[r2SCAN] ilmenite cadmium metastannate: lowest optical phonon at the zone centre (negative if imaginary) = 108.7 cm⁻¹, mean lattice thermal conductivity at 300 K = 8.406 W/(m K), lattice thermal conductivity across the c axis at 300 K = 9.357 W/(m K), lattice thermal conductivity along the c axis at 300 K = 6.505 W/(m K), mean lattice thermal conductivity at 300 K with a single isotope of each element = 8.533 W/(m K)
[r2SCAN+rVV10] FeSn2 (I4/mcm) (remark: not the ground state): density of states within about 0.4 eV of the Fermi level = 0.490 states/eV per atom, spin polarisation near the Fermi level = -15.41 %, largest spin moment on one atom = 2.384 μB [experiment: ordered moment = 1.64 μB (C16 (CuAl2 type), for Fe, 5 K)]
[r2SCAN] (100)-oriented thallium monosulfide surface (Fm-3m): work function = 4.83 eV
[HSE06] cubic gallium phosphide, Mg(Ga)-O(P) complex: binding energy (positive if they attract) (Fermi level at the valence band's top) = 1.39 eV, binding energy (positive if they attract) (Fermi level at mid-gap) = 1.39 eV, binding energy (positive if they attract) (Fermi level at the conduction band's bottom) = 0.73 eV, binding energy (positive if they attract) (between neutral defects) = 2.77 eV
[r2SCAN with HSE06 band edges] La3YO6 (R-3), N on O's site, site 18f at 0.03 0.21 0.41: transition level above valence band (+2/0) = 1.57 eV, transition level below conduction band (+2/0) = 3.81 eV, transition level above valence band (0/-1) = 2.27 eV, transition level below conduction band (0/-1) = 3.11 eV
[r2SCAN+U] Rb4PbNp3O12 (Im-3m): net moment = 0.00 μB per atom
[GW (G₀W₀@PBE)] PbLa2ZrO6 (R32): computed band gap = 2.51 eV
[r2SCAN with HSE06 band edges] SrAu2O4 (I41/a), interstitial O, in equilibrium with the phases into which the crystal would decompose (remark: further charges may be stable): formation energy with Fermi level in mid gap = 2.46 eV
[r2SCAN] Ni3Mn3S8 (R-3m): mean Bader charge (Ni) = 0.66 e, mean Bader charge (Mn) = 1.31 e, mean Bader charge (S) = -0.74 e
[r2SCAN] Ti8Bi (I4/mmm): width of hyperbolic range = 0.00 eV, mean interband ε2 from 800 to 2500 nm = 42
[Boltzmann transport at a constant relaxation time (r2SCAN's bands fitted to HSE06's, with spin-orbit coupling)] Mg3Cd5Se16 (R-3), temperature: 600, bands: hse06, doping: 19: Seebeck coefficient with 10¹⁹ holes per cm³ at 600 K from the bands alone = 455 μV/K, conductivity mass with 10¹⁹ holes per cm³ at 600 K = 0.62 mₑ, complexity factor with 10¹⁹ holes per cm³ at 600 K = 4.7, peak power factor with holes at 600 K for 10 fs = 38.3 μW/(cm K²), peak power factor with holes at 600 K for 10 fs along the best axis = 38.5 μW/(cm K²), ratio of the best axis's peak power factor with holes at 600 K to the worst axis's at that doping = 1.0
[r2SCAN] Dy2OS2 (Pnma), at 300 K: frequency below which heat is carried (50%) = 42 cm-1, frequency below which heat is carried (90%) = 126 cm-1
[r2SCAN+rVV10] TlCuPaTe4 (P21/m): states at the Fermi level per eV per atom of its element (Te 5p) = 0.078
[HSE06] BaBeCl4 (P21/m): computed least direct gap = 7.41 eV, computed band gap with spin-orbit coupling = 7.25 eV
[r2SCAN] AgPtB (P-3m1), -3% [11-20] uniaxial strain: computed band gap = 0.00 eV
[r2SCAN + spin-orbit coupling] AgScSe2 (P-3m1) (remark: The undoped crystal's own electrons and holes change the coefficient by 10 μV/K or more up to 10¹⁸ per cm³ at 900 K, and the second set's often at heavier doping and lower temperature too. Those values hang on the gap, and on giving electrons and holes the same relaxation time. r2SCAN usually makes a gap too narrow. HSE06 gives these bands a gap of 1.38 eV): undoped conductivity over relaxation time (a, 600 K) = 0.0016 ×10¹⁸ per Ω m s, undoped conductivity over relaxation time (a, 900 K) = 0.052 ×10¹⁸ per Ω m s, undoped conductivity over relaxation time (c, 600 K) = 0.00081 ×10¹⁸ per Ω m s, undoped conductivity over relaxation time (c, 900 K) = 0.031 ×10¹⁸ per Ω m s
[r2SCAN with HSE06 band edges] calcium metagermanate garnet, point defect O(i), in the growth environment that most promotes this defect: formation energy with Fermi level at valence band top (charge +2) = 1.56 eV, formation energy with Fermi level at valence band top (charge +1) = 1.63 eV, formation energy with Fermi level at valence band top (charge 0) = 2.92 eV, formation energy with Fermi level at valence band top (charge -1) = 6.20 eV, formation energy with Fermi level at valence band top (charge -2) = 9.07 eV
[r2SCAN+rVV10] C4H4CdN10 (Pbcn), at 300 K: cubic forces at classical thermal displacements percent of harmonic = 11
[r2SCAN] Pd5PtAg4 (P4/mmm): bulk modulus = 153 GPa
[r2SCAN] TmIrGe (Pnma): bulk modulus = 154 GPa
[r2SCAN+rVV10] Sc5AsTe5 (C2/m): width of hyperbolic range = 0.00 eV, mean interband ε2 from 800 to 2500 nm = 6.1
[HSE06] SrPb4Se2S3 (Immm): computed band gap = 1.42 eV
[r2SCAN] ScTaB4 (P6/mmm) (remark: metallic, and in good metals electrons carry most of the heat): electronic thermal conductivity by Wiedemann Franz at 300 K = 98 W/(m K), bulk over shear modulus = 1.01, longitudinal sound speed = 8.62 km/s, transverse sound speed = 5.63 km/s, mean sound speed = 6.17 km/s, Debye temperature = 870 K, minimum lattice thermal conductivity = 2.5 W/(m K)
[r2SCAN] Y2Ga4ScAlN8 (Amm2): volume = 13.1 Å³ per atom